Calculated properties

With DFT-r2SCAN, we obtain for AlAu2Ag6 (C2/m, #12) a ħω_p of 6.85 eV, a r.m.s. Fermi speed of 11.0 ×10⁵ m/s, a ρλ of 12.2 ×10⁻¹⁶ Ω m², a smallest intraband plasma frequency of 6.62 eV, a max. plasma freq. of 6.97 eV and a ρ_0λ along the best axis of 10.9 ×10⁻¹⁶ Ω m².
With DFT-r2SCAN, we obtain for Nb6Co16Ge7 (Fm-3m) (remark: metallic, and in good metals electrons carry most of the heat) a bulk/shear modulus ratio of 1.89, a longitudinal elastic wave velocity (v_l) of 6.25 km s⁻¹, a shear-wave speed c_s of 3.48 km s⁻¹, an average acoustic velocity of 3.88 km s⁻¹, a characteristic Debye temperature Θ of 495 K and a glass limit of κ_lat of 1.4 W m-1 K-1.
Calculations on Al7FeAg16B8O32 (I-4, #82) with DFT-r2SCAN yield a compression modulus of 157 GPa.
With r²SCAN+U shifted to the HSE06 gap, we obtain for MoInBa2O6 (I4/mmm, #139) a static index of refraction (electronic only) of 2.19, a high-frequency relative permittivity of 4.78, a refractive index n (λ = 589 nm) of 2.25, an optical anisotropy Δn in the long-wavelength limit of 0.078, a birefringence Δn at 589 nm of 0.113 and a direct absorption edge (α = 1 μm⁻¹) of 3.28 eV.
With PET-OMat-S (machine-learned potential), we obtain for AgSbSe (Pnma, #62) (uniaxial [001] strain of -1.6%) a mean atomic volume of 30 Å³ per atom.
With r²SCAN+rVV10 with HSE06 band edges, we obtain for β-Lu2Si2O7(010) on top of hexagonal SrCuAs(0001) a valence-band edge of Lu2Si2O7 above that of SrCuAs of -5.12 eV and a conduction-band edge of Lu2Si2O7 above that of SrCuAs of 1.08 eV.
Calculations on La5Ni2Sn (I4/mcm) with DFT-r2SCAN yield a per-atom electron population of the occupied La(5d) states of 2.3, an occupied La 5d band center relative to the Fermi level of -1.60 eV, a per-atom electron population of the occupied La(4f) states of 0.2, an occupied La 4f band center relative to the Fermi level of -1.27 eV, a per-atom electron population of the occupied Ni(3d) states of 8.8 and an occupied Ni 3d band center relative to the Fermi level of -1.92 eV.
Calculations on TiW2AlC2 (P63/mmc) with PBEsol+DMFT yield a maximum dynamically screened moment of a d shell in the paramagnetic state of 0.068 Bohr magnetons, an instantaneous d-shell moment (maximum over sites) of 1.513 Bohr magnetons and a quasiparticle mass enhancement 1/Z of 1.011.